MnFe2AuN (P4/mmm); DFT-r2SCAN; Mn-projected spin moment magnitude from a calculation with spin-orbit coupling: 3.26 μB; Fe-projected spin moment magnitude from a calculation with spin-orbit coupling: 2.58 μB; net spin magnetisation including spin-orbit coupling: 9.06 μB per formula unit
C5H12AlN (P21/c); r²SCAN+rVV10; average partial charge on nitrogen by Bader partitioning: -1.59 e; average partial charge on hydrogen by Bader partitioning: -0.12 e; average partial charge on aluminum by Bader partitioning: 2.36 e; average partial charge on carbon by Bader partitioning: 0.13 e
LaPt2AuSi (P4/nmm); DFT-r2SCAN; real part ε1 of the complex permittivity for 633 nm light: -1.2; dielectric loss factor ε″ at 633 nm wavelength: 9.1
amorphous Zn80Al20 oxide; r²SCAN+rVV10 (remark: a learned potential made the glass); harmonic cV at 100 K: 0.243 J/g·K; harmonic cV at 150 K: 0.348 J/g·K; harmonic cV at 200 K: 0.430 J/g·K; harmonic cV at 250 K: 0.491 J/g·K; harmonic cV at 300 K: 0.535 J/g·K; harmonic cV at 400 K: 0.593 J/g·K
CuZn2AsO6 (C2/c); DFT-r2SCAN; bandgap pressure coefficient αP: 1.1 meV/GPa; calculated band-gap deformation potential dE_g/d ln V: -0.18 eV; calculated rate of change of the minimum vertical gap with the natural logarithm of volume: 0.19 eV; inverse volume compressibility: 164 GPa
Ca2AgSn2 (C2/m); DFT-r2SCAN; absorption cross section per unit volume of a small sphere in water from 400 to 700 nm: 14 μm²/μm³; absorption cross section per unit volume of a small sphere in water from 700 to 1350 nm: 5.6 μm²/μm³
AgGa(SeO4)2 (C2/m), (10-1) surface; DFT-r2SCAN; surface energy: 0.40 J/m2
PbPt3O6 (Cmmm); DFT-HSE06; calculated minimum vertical gap between the valence and conduction bands: 0.35 eV
YIn2 (I41/amd); DFT-r2SCAN; plasma energy ħω_p: 3.27 eV; r.m.s. Fermi speed: 4.24 ×10⁵ m/s; product of electrical resistivity ρ and carrier mean free path λ: 22.1 ×10⁻¹⁶ Ω m²; lowest plasma frequency ωp: 2.30 eV; largest principal plasma frequency: 3.66 eV; product of resistivity and electron mean free path along the most favourable axis: 17.9 ×10⁻¹⁶ Ω m²
KLaZrSnO6 (P-421m); DFT-r2SCAN; me*: 0.44 mₑ
LaSc2Ga2 (I4/mmm); DFT-r2SCAN; second-order elastic constant C11: 90.0 GPa; second-order elastic constant C12: 55.0 GPa; second-order elastic constant C13: 46.5 GPa; second-order elastic constant C33: 121 GPa; second-order elastic constant C44: 45.5 GPa; second-order elastic constant C66: 59.1 GPa
BiTa7O19 (P-6c2), Sn on Bi's site; r²SCAN with HSE06 band edges; (+/-) charge transition level above the VBM: 2.46 eV; (+/-) charge transition level below the CBM: 1.96 eV